Computed values

## SrPbAlTaO6 (F-43m)
vdW-DF2 results
remark: doubtful: the cell and its end members may not have kept one structure
excess enthalpy over a mechanical mixture of Fm-3m Sr2AlTaO6 and Fm-3m Pb2AlTaO6: 0.363 meV/atom